Computed values

Crystal; Space group; System; Theory; Result
hexagonal B6MgTi2; P6/mmm; -; PBE; volume per atom 8.9 Å³ per atom
HfSSe; C2/m; sheet, 5 layers; PBE+D3(BJ); energy of cleavage 0.42 J/m²
cubic Br6CuRb2Sc; Fm-3m; -; r2SCAN; "electronic part of the relative permittivity (εel) 4.04; lowest optical phonon frequency -17 cm^-1; top of the phonon spectrum at Γ with the LO–TO correction applied 270 cm^-1"
beta-ClNZr; -; freestanding sheet, 1 layer; PET-OMat-S+D3(BJ) (machine-learned potential); energy of cleavage 0.29 J/m²
orthorhombic Bi2ClCsF6; Cmcm; -; r²SCAN+rVV10; ε(0) 24.4
cubic O6PdRa2W; Fm-3m; -; r2SCAN; magnetic moment 0.00 μ_B/atom
CaZn2P2; P-3m1; -; r2SCAN; "mass density 4.07 g/cc; E_compound − E_competing phases -105 meV per atom; cohesive energy (E_coh) 3.21 eV per atom"
cubic Cl6SnTl2; Fm-3m; -; r2SCAN; "mass density 4.88 g/cc; cohesive energy (E_coh) 2.94 eV per atom"